First-principles data

CrMo2Se2S4 (R3m, rhombohedral) by r²SCAN+rVV10 -> magnetic moment per atom 0.00 μ_B/atom
Mn2Ti3O8 (C2/m, monoclinic) by r²SCAN+U -> magnetic moment per atom 0.00 μ_B/atom
PtPd3Ni4(100) (I4/mmm, tetragonal), 7.5 Å film by r²SCAN+rVV10 -> magnetic moment per atom 0.67 μ_B/atom
Eu(SH)Br (P6_3mc, hexagonal) by r²SCAN+rVV10 -> magnetic moment per atom 1.75 μ_B/atom
Ba3YFe2O8 (P-3m1, trigonal) by r²SCAN+U -> magnetic moment per atom 0.64 μ_B/atom
BaRe2C2 (I4/mmm) by r2SCAN meta-GGA -> magnetic moment per atom 0.00 μ_B/atom
Co3Ag3Sb4 (P3, trigonal) by r²SCAN+rVV10 -> magnetic moment per atom 0.00 μ_B/atom
Fe2NiIr (Cmmm, orthorhombic) by r2SCAN meta-GGA -> magnetic moment per atom 0.00 μ_B/atom
delafossite silver iron oxide (R-3m, rhombohedral) by r²SCAN+U -> magnetic moment per atom 0.00 μ_B/atom
BaY3InSi2 (P2_1/c, monoclinic) by r2SCAN meta-GGA -> magnetic moment per atom 0.09 μ_B/atom
CuSiO3 (Pmma), +1.5% uniaxial strain along [010] by LC-ωPBE (remark: not the ground state) -> magnetic moment per atom 0.20 μ_B/atom
Na2NpPuS4 (P2/m) by r2SCAN meta-GGA -> magnetic moment per atom 1.12 μ_B/atom
Ba3Mn2O5 (Immm), on the lattice of Ba3Cu2O5 by r2SCAN meta-GGA -> magnetic moment per atom 0.71 μ_B/atom
TlBr (Cmcm) by r²SCAN+rVV10 -> magnetic moment per atom 0.00 μ_B/atom
SrScRhS4 (P21/m) by r2SCAN meta-GGA -> magnetic moment per atom 0.00 μ_B/atom
Sc2CrFe5B2 (P42_12, tetragonal) by r2SCAN meta-GGA -> magnetic moment per atom 0.00 μ_B/atom